Computed values

crystal & symmetry & system & theory & remark & result \\
\hline
SrNiSn2 & Pnma & - & r²SCAN & - & ΔHf -0.5 eV per atom \\
Ga6La2Ni & Fm-3m & (111)-oriented surface, 10.2 Å film & BEEF-vdW & - & vacuum work function 3.9 eV \\
Ba5Ga2Ge & I4/mcm & - & r²SCAN & - & germanium 4s occupation number per atom 1.8; Ge 4s-band center vs. EF (occupied states) -7.22 eV; germanium 4p occupation number per atom 4.3; Ge 4p-band center vs. EF (occupied states) -1.02 eV \\
Rh3B & Pnma & (001) surface & r²SCAN & - & vacuum work function 5.1 eV \\
As4In4SZn & R3m & - & PET-OMat-S (machine-learned potential) & - & frequency of the lowest Γ-point optical mode (negative values denote imaginary frequencies) 31.07 cm^-1 \\
tetragonal As2O5 & - & W_As defect, site 4a at 0.1 0.1 0 & r2SCAN with HSE06 band edges & further charges may be stable & number of unpaired electrons in the +1 charge state 0.00; number of unpaired electrons in the 0 charge state 1 \\
O6PdV2 & P-1 & - & r2SCAN+U & - & bulk modulus B0 38 GPa \\
NiTi2W & Fm-3m & +1% uniaxial strain along [001] & EAM (force field) & - & frequency of the lowest Γ-point optical mode (negative values denote imaginary frequencies) 173.9 cm^-1 \\
AlTa2W & P42/mmc & - & HSE06 & - & computed VBM–CBM gap 0.0 eV \\
AgCl8H2Np & P-1 & - & r2SCAN+rVV10 & - & valence-band separation Ev1 − Ev2 within the VBM spin channel 0.07 eV \\
cubic GaLaO3 & - & - & r²SCAN & - & electron density-of-states effective mass 1.0 m₀; effective DOS Nc (T = 300 K) 2.6e+19 cm^-3; ΔE to next CB 0.00 eV; effective hole mass 1.6 m₀; hole DOS mass mdh 12 m₀; VB effective density of states at 300 K 1e+21 cm^-3 \\
Al2InP2Sb & I-4m2 & at 2 GPa & SCAN & - & computed minimum direct band gap 1.308 eV \\